Simulation summary

orthorhombic K3LuB24 in Amm2
functional: r²SCAN
n(K 3p) per atom summed over filled states: 6.0
occupied K 3p band centre relative to EF: -12.63 eV
n(Lu 5d) per atom summed over filled states: 1.5
occupied Lu 5d band centre relative to EF: -4.53 eV
n(Lu 4f) per atom summed over filled states: 14
occupied Lu 4f band centre relative to EF: -6.05 eV